We ran r²SCAN on Sc6IrCu5 (Cmmm, #65) and found that its DOS at the Fermi level (SOC included) is 0.64 per eV per atom and its cohesive energy with SOC is 4.59 eV/atom.
We ran r2SCAN+rVV10 on MnFeSb6 (C2/m, #12) and found that its DOS at the Fermi level (SOC included) is 0.01 per eV per atom.
When Ba2Au3Sn (Pmm2, #25) is calculated with r²SCAN, the DOS at the Fermi level (SOC included) is 0.39 per eV per atom.
When Sc5HfP6 (C2/m, #12) is calculated with r²SCAN, the DOS at the Fermi level (SOC included) is 0.17 per eV per atom and the cohesive energy with SOC is 5.54 eV/atom.
When YZnTe2 (Amm2, #38) is calculated with r2SCAN+rVV10, the DOS at the Fermi level (SOC included) is 0.20 per eV per atom.
We ran r2SCAN+rVV10 on KSn2P2 (R-3m, #166) and found that its DOS at the Fermi level (SOC included) is 0.29 per eV per atom.
When NaPtVO5 (C2/c, #15) is calculated with r²SCAN, the DOS at the Fermi level (SOC included) is 0.16 per eV per atom and the cohesive energy with SOC is 4.88 eV/atom.
When PdAsTe4 (P2/m, #10) is calculated with r2SCAN+rVV10, the DOS at the Fermi level (SOC included) is 0.52 per eV per atom.